Computed values

- C54 titanium disilicide: r2SCAN unit cell volume (Z = 8) 335.2 Å³